wurtzite GaP(11-20) in P6<sub>3</sub>mc, 7.7 Å thick film by HSE06@PBE => surface electron affinity (EA) 3.51 eV [lab value: GaP (cubic, F-43m): surface electron affinity = 3.8 eV]
Sr2AgZn in P4/mmm by r2SCAN => zz component of the Zn electric-field-gradient tensor in its principal axis system 0.93 ×10²¹ V/m², Zn-site field-gradient asymmetry parameter 0.00, Zn NQCC (absolute value) 2.75 MHz, highest pure quadrupole resonance frequency of zinc 0.824 MHz
Mg1 S5 Se1 Zn5 in Cm by PET-OMAD-S (machine-learned potential) => V/N 20.2 Å³ per atom
LaRhTeO6 in P-31c by r2SCAN => ν of the strongest IR band 467 cm-1, intensity of the strongest IR band 2603 km/mol, total intensity of the IR-active modes 6078 km/mol, ω<sub>LO</sub>,max 698 cm-1